| Crystal | Space group | Case | Theory | Remark | Result |
|---|---|---|---|---|---|
| monolayer SnSe on Au(110) | - | - | r²SCAN+rVV10 with HSE06 band edges | this method failed a lab check: a barrier's change between two contacts, against spectra | electron barrier 0.776 eV; hole barrier 0.769 eV |
| NiAl(110) on a BaF$_2$(111) substrate | - | - | r²SCAN+rVV10 | - | spacing 2.28 Å |
| Zn$_x$Cd$_{1-x}$Se (x = 0.4375)–Zn$_x$Mg$_{1-x}$Se (x = 0.1875) heterointerface grown on InP(001) | - | - | HSE06 + SOC | - | electron barrier from the first layer into the second 0.861 eV; hole barrier from the first layer into the second 0.674 eV; calculated first layer's gap 1.68 eV; calculated second layer's gap 3.22 eV |
| Ca$_3$Al$_2$Ge$_2$ | Immm | electrons as charge carriers | HSE06 + SOC | - | Seebeck coefficient at 300 K (doping 1e+20 per cm³) 0 μV/K |
| Mg$_2$TiO$_4$ | P4$_1$22 | point defect Ti$_\text{Mg}$, site 4a at 0 0.25 0 | r²SCAN with HSE06 band edges | - | zero phonon line (hole capture at charge +1) 3.79 eV; relaxation energy (hole capture at charge +1) 0.87 eV; mean phonon energy (hole capture at charge +1) 76 meV; lower bound on the Huang Rhys factor (hole capture at charge +1) 11.4; classical barrier to nonradiative capture (hole capture at charge +1) 2.44 eV; emission peak if radiative (hole capture at charge +1) 2.92 eV |
| C$_{14}$H$_{10}$Cl$_2$Cu$_2$N$_4$ | P2$_1$/c | - | r²SCAN+rVV10 | - | bulk over shear modulus 2.95; longitudinal sound speed 3.36 km/s; transverse sound speed 1.62 km/s; mean sound speed 1.82 km/s; Debye temperature 247 K; minimum lattice thermal conductivity 0.76 W/(m K) |
| BiNi$_2$Te$_3$ | R-3m | - | r²SCAN+rVV10 | - | unscreened plasma energy of free electrons 4.34 eV; least unscreened plasma energy over polarisations 3.22 eV; lowest plasmon 17.54 eV; plasmonic quality −ε1/ε2 at 633 nm 0.32; sunlight absorbed by an opaque piece 39 %; daylight through a 10 nm film 28 % |
| Sr$_2$SbI | R-3m | - | r²SCAN+rVV10 | - | formation energy -1.6 eV/atom |
| HfTiAs$_2$ | P-3m1 | - | DFT (r2SCAN) | - | states at the Fermi level 0.64 per eV per atom |
| Fd-3m NdMg2(111) on F-43m BAs(111)B, fit 2 | - | - | r²SCAN+rVV10 | this method failed a lab check: work of separation | work of separation 2.53 J/m² |
| RbMnSbCl$_6$ | P312 | - | r²SCAN+U+rVV10 | - | energy above hull 43 meV/atom; density 2.83 g/cm³; formation energy with spin-orbit coupling -1.478 eV/atom |
| AgAlTe$_2$ | Pmc2$_1$ | - | DFT (r2SCAN) | - | density 5.27 g/cm³; energy above competing phases 17 meV/atom; cohesive energy 3.17 eV/atom |
| ScAg$_5$Si | P4/mmm | - | PET-MAD-S 1.6 (machine-learned potential) | doubtful: it relaxed to a cell whose proportions differ from the given one's by over 8% | lowest optical phonon at the zone centre (negative if imaginary) 70.81 cm⁻¹ |
| Li$_2$MnGeSe$_4$ | I-42m | spins 120° spiral | hybrid DFT (HSE06) | - | largest spin moment on one atom 4.410 μB; energy relative to the parallel start -4.744 meV per Mn atom |
| BaSr$_3$O$_4$ | Pm-3m | (110)-oriented surface, outermost layer a half-occupied layer of Sr$_2$O$_2$, subsurface BaSrO$_2$, from the bulk band edges | DFT (r2SCAN) | - | surface electron affinity 0.3 eV |
| Sn/a-SiO$_2$ gate stack | - | - | r²SCAN with HSE06 band edges | a learned potential made the glass; doubtful | hole barrier 5.11 eV |
| In$_3$Al$_2$AsSb$_4$ | I-4m2 | - | PET-MAD-S 1.6 (machine-learned potential) | - | formation energy -0.3 eV/atom |
| Ca$_3$MgAl$_8$ | R3m | - | DFT (r2SCAN) | - | magnetic moment 0.0 μB/atom |
| SrPt$_4$P$_6$ | C2/c | - | DFT (r2SCAN) | - | shear modulus 78.7 GPa; Young's modulus 202 GPa; Poisson ratio 0.28; density 9.15 g/cm³; hydrostatic bulk modulus 154 GPa; universal anisotropy index 0.74 |
| Ca$_2$PtPd | Fm-3m | (110)-oriented surface, 9.7 Å film | hybrid DFT (HSE06) | doubtful: it includes the strain energy of another functional's geometry | surface energy 0.8 J/m2 |
| CrSeCl | P3m1 | - | r²SCAN+rVV10 | - | electron effective mass 1.30 m_e |
| Ce2TeF4 | R-3m | - | r²SCAN+U | - | calculated band gap 1.4 eV |
| Ti$_4$AlSnC$_2$ | P-6m2 | - | LAK | - | volume 15 Å³/atom |
| LaPd5 on Si(110) | - | - | r²SCAN with HSE06 band edges | this method failed its lab check | electron barrier 0.54 eV; hole barrier 0.58 eV |
| Y$_2$TiIr$_4$Si$_3$ | P-4m2 | - | DFT (r2SCAN) | - | calculated band gap 0.0 eV |
| CaAu$_2$Sn$_2$ | P4/nmm | 119Sn Mössbauer effect | DFT (r2SCAN) | - | mean isomer shift against CaSnO3 or SnO2 1.98 mm/s |
| double perovskite Sr$_2$CaTeO$_6$ | - | (010)-oriented surface, outermost layer O, subsurface O and SrO, from the bulk band edges | DFT (r2SCAN) | - | surface electron affinity 2.1 eV |
| CuMg$_{30}$MnO$_{32}$ | P4/mmm | - | hybrid DFT (HSE06) | - | sizes of the largest moments within atomic spheres (Mn) 4.15 μB; sizes of the largest moments within atomic spheres (Cu) 0.70 μB |
| C$_7$H$_5$O$_2$I | P2$_1$ | - | r²SCAN+rVV10 | - | electron mass (along b) 3.5 m_e; electron mass (along a) 4.4 m_e |
| LaTaO4 | Cmc21 | neutral O vacancy, site 4a at 0 0.09 0.58, O-rich | DFT (r2SCAN) | - | formation energy 6.5 eV |
| Sr$_6$Te$_5$Se | C2/m | at 300 K | r²SCAN+rVV10 | - | lattice thermal conductivity 6.1 W/(m K); isotopically pure lattice thermal conductivity 6.2 W/(m K); lattice thermal conductivity in 100 nm grains 4.0 W/(m K); lattice thermal diffusivity 5.4 mm²/s; isochoric heat capacity 1.13 MJ/(m³ K); heat capacity weighted anharmonic linewidth percent of frequency 0.94 |
| Zr$_4$GaC$_2$ | Cmcm | - | DFT (r2SCAN) | - | highest phonon frequency 558 cm-1; mean phonon frequency 271 cm-1; Debye temperature of the mean phonon frequency 519 K; widest phonon gap 130 cm-1; zero point energy 50.4 meV/atom; isochoric specific heat at 298 K 0.323 J/(g K) |